DFT results

- Ca2Rh3As (space group R-3m, rhombohedral), +1% biaxial strain in (0001), no Poisson relaxation: r²SCAN density of states within about 0.2 eV of the Fermi level 0.495 states/eV per atom, energy relative to the unstrained cell 3.062 meV/atom, mean in-plane stress, positive in tension 2.689 GPa
- MgCo2Ga3 (space group Cmcm, orthorhombic): r²SCAN quadrupole coupling size (Co) 28.1 MHz, highest NQR line (Co) 5.93 MHz
- LaNiP (space group P63/mmc, hexagonal): r²SCAN shear modulus 51.1 GPa, Young's modulus 133 GPa, Poisson ratio 0.31, density 6.61 g/cm³, hydrostatic bulk modulus 113 GPa, universal anisotropy index 0.04
- SrCuScTe2S (space group Cmcm, orthorhombic), mobile holes (h⁺): r2SCAN+SOC (remark: The undoped crystal's own electrons and holes change the coefficient by 10 μV/K or more up to 10¹⁸ per cm³ at 600 K and up to 10¹⁹ at 900 K, and the second set's often at heavier doping and lower temperature too. Those values hang on the gap, and on giving electrons and holes the same relaxation time. r2SCAN usually makes a gap too narrow. HSE06 gives these bands a gap of 0.90 eV) highest power factor over relaxation time (300 K) 4.3 ×10¹⁰ W/(m K² s), highest power factor over relaxation time (600 K) 13 ×10¹⁰ W/(m K² s), highest power factor over relaxation time (900 K) 25 ×10¹⁰ W/(m K² s)